DFT results

crystal  symmetry  method  remark  result
HgCsF6  C2/m, No. 12  r²SCAN  -  volume of the unit cell 318.2 Å³; number of formula units Z 2; volume per atom 19.89 Å³
LaAuO  P4/nmm  SevenNet-0 (machine-learned potential)  -  volume of the unit cell 128.4 Å³; number of atoms in the cell 6
NbTaHf2S8  P3m1, No. 156  rVV10  -  volume of the unit cell 255.6 Å³; number of atoms in the cell 12
PtAuWV  Pmmm, No. 47  r²SCAN  -  volume of the unit cell (Z = 1) 60.50 Å³
hcp Sc  P63/mmc  LDA  doubtful  volume of the unit cell (2 atoms) 45.08 Å³; volume per atom 22.54 Å³
LaCl3  Fm-3m, No. 225  SCAN  -  volume of the unit cell (Z = 4) 357.9 Å³
Sr2Zn2HfN4  R-3m  r²SCAN  -  volume of the unit cell (hexagonal axes) 371.0 Å³; number of atoms in the cell 27
NaCl-type NaBr  -  r²SCAN  -  volume of the unit cell (8 atoms) 210.4 Å³; volume per atom 26.30 Å³
ZrCa2O4  P4122, No. 91  HSE  -  volume of the unit cell (Z = 4) 415.0 Å³; volume per atom 14.82 Å³
B2AlPSb2  I-4m2, No. 119  PET-OMat-S (machine-learned potential)  -  volume of the unit cell (12 atoms) 229.3 Å³
HfSb  Pm-3m, No. 221  r²SCAN  -  volume of the unit cell 44.04 Å³; number of formula units Z 1; volume per atom 22.02 Å³
Hf4BC3  Pm-3m  r²SCAN  -  volume of the unit cell 102.6 Å³; number of atoms in the cell 8
Na6IrO8  P-1, No. 2  r²SCAN  -  volume of the unit cell 183.3 Å³; number of atoms in the cell 15; volume per atom 12.22 Å³
GaCo11  P-3m1, No. 164  r²SCAN  -  volume of the unit cell (Z = 2) 262.1 Å³
TlIr2Ge2  P-3m1, No. 164  GGA-PBEsol  -  volume of the unit cell 89.88 Å³; number of formula units Z 1
PtNi8  I4/mmm  PET-OMat-S (machine-learned potential)  -  volume of the unit cell (18 atoms) 204.9 Å³
TaMoSSe3  P3m1  rVV10  -  volume of the unit cell 128.5 Å³; number of formula units Z 1
Pt2CrDy3Sb3  I41md, No. 109  GGA-PBE  -  volume of the unit cell 864.7 Å³; number of formula units Z 4
Ta2W3  C2/m  PET-OMat-S (machine-learned potential)  -  volume of the unit cell (Z = 2) 168.8 Å³
Hf2S2TeSe  Imm2  PET-MAD-S 1.6 (machine-learned potential)  -  volume of the unit cell 626.2 Å³; number of atoms in the cell 24; volume per atom 26.09 Å³
Ba3GeS4  P4/mmm, No. 123  GGA-PBEsol  -  volume of the unit cell (Z = 1) 233.0 Å³
Sn2Ir  Fm-3m, No. 225  revPBE  -  volume of the unit cell (Z = 4) 270.2 Å³
ZnMg3O4  Pm, No. 6  rigid-ion Morse (force field)  -  volume of the unit cell 95.63 Å³; number of formula units Z 1
MnTiC  P-62m, No. 189  r²SCAN  -  volume of the unit cell (9 atoms) 86.13 Å³; volume per atom 9.570 Å³